We ran r2SCAN+U on Cs₂UCl₂F₄ in C2/m, no. 12 and found that its density-of-states mass of conduction electrons is 22 m₀, its conduction-band effective DOS at 300 K is 2.7e+21 cm^-3, its ΔE to next CB (same spin) is 0.19 eV, its energy distance to the bottom of the conduction band of opposite spin is 0.58 eV, its effective hole mass for density of states calculations is 25 m₀ and its hole effective density of states (Nv) at 300 K is 3.2e+21 cm^-3.

When GaSn₂Sb in I-42d, no. 122 is calculated with r2SCAN+rVV10, the wavelength of the reflectance dip is 600 nm and the dip reflectance is 43 %.

When SrPdCuGe₂ in I-4m2, no. 119 is calculated with MACE-MPA-0 (machine-learned potential), the bulk elastic modulus is 68 GPa.

When CaTiSiO₅ in C2/c, no. 15 is calculated with r²SCAN, the density-of-states mass of conduction electrons is 3.1 m₀, the conduction-band effective DOS at 300 K is 1.4e+20 cm^-3, the ΔE to next CB is 0.05 eV, the hole effective mass m_h* is 3.3 m₀, the effective hole mass for density of states calculations is 6.5 m₀ and the hole effective density of states (Nv) at 300 K is 4.1e+20 cm^-3.